## tetragonal CrNbO5 (P4/n)
r2SCAN+U+rVV10 results
magnetic moment per formula unit: 1.00 μB

## hexagonal F6LuTm (P-6)
DFT (r2SCAN) results
remark: 4f moments left out
net magnetic moment: 0.00 μB/formula unit